We ran DFT-r2SCAN on MgZrSe2 (P63/mmc) and found that its B/G is 1.63, its longitudinal wave speed c_L is 5.41 km s⁻¹, its S-wave velocity V_S is 3.14 km s⁻¹, its Debye-averaged speed of sound is 3.49 km s⁻¹, its T_D is 381 K and its minimum lattice thermal conductivity is 0.88 W/(m K).